According to r2SCAN+D3(BJ)+SOC, CuAu3Ag8 (C2/m) has a conventional cell volume (Z = 2) of 394.4 Å³. According to DFT (PBEsol), YTiNO2 (I2_12_12_1) has a conventional cell volume of 226.1 Å³, a number of formula units Z of 4 and a volume per atom of 11.31 Å³. At the PET-OMATPES (a learned potential that was trained on r2SCAN), at its own relaxed structure and not DFT's level, nickel(II) carbonate (NiCO3) (R-3c) shows a conventional cell volume (hexagonal axes, 30 atoms) of 266.4 Å³. At the PET-OMat-S (machine-learned potential) level, the Hf-In compound Hf5In (P-62m) shows a volume of the unit cell of 133.1 Å³, a number of atoms in the cell of 6 and a volume per atom of 22.19 Å³. At the AM05 level, Rb3K3Au2O2 (P-4m2) shows a unit-cell volume of 312.7 Å³ and a number of formula units Z of 1. According to r2SCAN meta-GGA, sodium zinc oxide (Na2ZnO2) (P2_1/c) has a unit cell volume of 268.4 Å³ and a number of formula units Z of 4. At the r2SCAN meta-GGA level, the Y-Ru-Au compound Y3Ru2Au (P4/mmm) shows a unit-cell volume (Z = 1) of 124.1 Å³. At the r2SCAN meta-GGA level, NbVNiRh (Pmmm) shows a unit cell volume (Z = 1) of 55.12 Å³.